DFT results

At the r²SCAN level, GaCd2AgS4 (I-42m) shows a Frohlich constant for electrons of 0.513, a stabilisation energy of the electron polaron of 18 meV, a polaron-renormalized electron effective mass of 0.18 m₀, a Fröhlich polaron coupling constant for holes of 1.29, a hole polaron binding energy of 46 meV and a mean LO phonon frequency ωLO of 35 meV.
According to r²SCAN, Ca3SbBO3 (P63/mmc) has a highest lattice vibrational frequency of 1338 cm^-1, a highest Γ-point LO phonon wavenumber of 1314 cm^-1, a phonon band centre of 369 cm^-1, a Debye temperature from the mean phonon frequency of 708 K, a largest phonon band gap of 292 cm^-1 and a zero-point energy of 68.7 meV per atom.
According to r²SCAN, Nb2V3Fe (P63/mmc) has a bulk modulus B0 of 189 GPa.
According to r2SCAN+rVV10 shifted to the HSE06 gap, BiCe2Cs3Te6 (C2/m) has a refractive index at 589 nm normal to the ab plane of 2.39, a refractive index at 589 nm in a direction 39° from the b axis of 2.55 and a refractive index at 589 nm in a direction 39° from the a axis of 2.55.
According to r2SCAN+rVV10, RbCsSiS3 (C2/m) has an energy separation between the two highest valence bands of 0.00 eV.
According to r2SCAN with HSE06 band edges, Br on Se's site in Ta2Pd3Se8 (Pbam) (site 4h at 0.07 0.38 0.5, in the growth that favours it most) has a defect formation energy E^f for a mid-gap Fermi level of 0.50 eV.
According to r²SCAN, Y2OBr2 (C2/m) (remark: doubtful: it includes the strain energy of another functional's geometry) has an E_f of -2.6 eV per atom.
According to r²SCAN, GaPd2Li (I4/mmm) has a net magnetic moment μ of 0.0 μB/atom.
According to r²SCAN, cobalt at the copper position in Cu2SrO3 (Cmmm) (8.33% Co) (remark: doubtful: the cells may be in different spin or electronic states, so their differences needn't come from the stated change) has an average nearest-neighbor distance at the 4-coordinate dopant site of 1.860 Å.
According to PET-OMAD-S (machine-learned potential), KGaS2 (I-42d) has an average volume per atom of 25 Å³ per atom.
According to r²SCAN, a neutral silicon vacancy defect in FeTm3Si3 (C2/m) (site 4i at 0.39 0 0.92, Si-rich) has an unrelaxed formation energy E_f of 2.77 eV and a change in total magnetization ΔM (4f moments not counted) of 0.0 μB.
At the r²SCAN level, InAlPt (P4/nmm) (+1.5% uniaxial strain along [100]) shows a c of 6.219 Å, a volumetric mass density of 9.554 g/cc, an avg. NN distance rNN of 2.625 Å, a shortest Al–X distance (X in the first shell) of 2.540 Å, a first-shell Al bond distance (max.) of 2.561 Å and a mean transverse normal strain of -0.532 %.
According to MACE-MPA-0 (machine-learned potential), Al6PtRu5 (C2/m) has a θD from the mean sound velocity of 526.8 K.
According to r²SCAN, Sn_{i} diffusion in GeO2 (P42/mnm) (rutile, charge state +4) has an Em along [0 1 0] of 2.24 eV and an Em (3D, upper bound) of 2.62 eV.
At the PET-OMat-S (machine-learned potential) level, LaNiSb (P63/mmc) (+3.6% biaxial strain in the (10-10) plane) shows an average volume per atom of 25 Å³ per atom.
According to r2SCAN+rVV10, fcc Ni(110) on orthorhombic Pt2Ge3(100) has a separation work of 3.59 J/m2, a minimum interfacial distance of 2.28 Å and a contact potential of -0.285 eV.
At the r2SCAN+rVV10, at 300 K with vibrations level, Ba10Bi4O3 (I4/mmm) shows a V(300 K) from r2SCAN with phonon contributions of 34.38 Å³ per atom.
According to r2SCAN+rVV10, PaHSeCl (R3m) has a R(450 nm) of 27 %, a R(550 nm) of 22 %, a R(633 nm) of 19 % and a R(650 nm) of 18 %.
At the r2SCAN+U level, BaSr2VF8 (P2/m) shows an E_f of -3.8 eV per atom.
At the r²SCAN level, Al2Ga3Y3 (Cmcm) shows a D(EF) of 0.50 per eV per atom.
At the r2SCAN+rVV10 level, X1-La2SiO5(10-1) on orthorhombic Ca2Si(001) shows a separation work of 1.09 J/m2, a minimum interfacial distance of 2.27 Å and a potential step due to the interface dipole of -0.15 eV.
At the r²SCAN level, PtZn15O16 (Cm) shows a net magnetic moment μ of 0.0 μB/atom.
At the r²SCAN level, IrBaF6 (R-3) shows a shear modulus μ of 25.2 GPa, a Young's modulus E of 63.3 GPa, a negative ratio of transverse to axial strain of 0.26, a volumetric mass density of 6.43 g/cc, an inverse volume compressibility of 42.9 GPa and a universal anisotropy index A^U of 0.41.
At the r²SCAN level, Cd4BeS5 (I-4) (at 1 GPa) shows a cell parameter a of 8.876 Å, a c of 5.666 Å, a volumetric mass density of 4.605 g/cc, an avg. NN distance rNN of 2.322 Å, a shortest Be–X distance (X in the first shell) of 2.125 Å and a first-shell Be bond distance (max.) of 2.125 Å.